First-principles data

Q: What does HSE06 give for rhombohedral Ca2P2Se6 [R-3]?
A: The calculated bandgap in the monolayer limit is 3.42 eV.

Q: What does HSE06 give for rhombohedral Sc2Se3 (scandium sesquiselenide) [R-3m]?
A: The calculated bandgap in the monolayer limit is 2.29 eV.

Q: What does HSE06 give for monoclinic Zn3In2Cl8 [C2/m]?
A: The calculated bandgap in the monolayer limit is 4.87 eV.

Q: What does HSE06 give for rhombohedral Sr2IBr3 [R-3m]?
A: The calculated bandgap in the monolayer limit is 5.84 eV.

Task: estimate the r²SCAN+rVV10 result for monoclinic CdSb2F8 [C2/m].
Answer: calculated bandgap in the monolayer limit 5.00 eV and calculated monolayer band gap with spin-orbit coupling 4.97 eV

Task: estimate the HSE06 result for triclinic In2Cr3F8 [P-1].
Answer: calculated bandgap in the monolayer limit 3.77 eV

Task: estimate the HSE06 result for rhombohedral Tl8NpS6 [R-3].
Answer: calculated bandgap in the monolayer limit 1.96 eV